Simulation summary

Crystal; Space group; Case; Functional; Remark; Result
P6₃/mmc Os(0001)/I4/mmm K₂HgO₂(110) junction; -; -; r2SCAN+rVV10; this method failed a lab check: work of separation; work of separation per unit area 1.73 J/m²
AgRbSe₃Th; Cmcm; -; r2SCAN+rVV10; -; "Rb-projected ⟨ωph⟩ 70 1/cm; Ag-projected ⟨ωph⟩ 89 1/cm; Th-projected ⟨ωph⟩ 97 1/cm; Se-projected ⟨ωph⟩ 136 1/cm"
AuCuSc₂Sn₂; Pm; -; r2SCAN; -; "average Bader volume of Sc 12.0 Å^3; average Bader volume of Cu 19.2 Å^3; average Bader volume of Au 28.2 Å^3; average Bader volume of Sn 28.0 Å^3"
Cu₃NiPd₁₂; P4/mmm; -; r2SCAN+SOC; -; "anisotropy constant K 0.037 MJ/m³; magnetic anisotropy energy (MAE) 0.052 meV per magnetic atom; magnetic polarization J (spin only) 0.12 T"
VPtO4; I41md; -; PBEsol; "not the ground state; without LO-TO splitting"; highest optical phonon frequency at Γ 712 1/cm
Cu₂HfSe₃; P2₁/m; neutral antisite Cu on the Hf sublattice (Cu_Hf), calculated in a cell of 24 atoms; SCAN0; doubtful: a missing or small moment may come from starting with too little spin, or none; "theoretical largest eigenvalue gap in the neighborhood of the Fermi level 0.872 eV; theoretical gap between the highest occupied and lowest unoccupied levels 0.000 eV; net μ_spin per cell 0.000 Bohr magnetons; maximum local spin moment 0.000 Bohr magnetons"
AsCo₂LaN; Cmcm; -; r2SCAN; -; volume per atom 14.6 A^3/atom
Ga₂Mg₃S₆; R3; -; r2SCAN; signs depend on the cell's orientation; "electronic contribution to the Pockels coefficient r11 -1.81 pm/V; electronic contribution to the Pockels coefficient r13 0.54 pm/V; electronic contribution to the Pockels coefficient r51 0.55 pm/V; electronic contribution to the Pockels coefficient r33 -0.68 pm/V; electronic contribution to the Pockels coefficient r41 0.00 pm/V; electronic contribution to the Pockels coefficient r22 0.01 pm/V"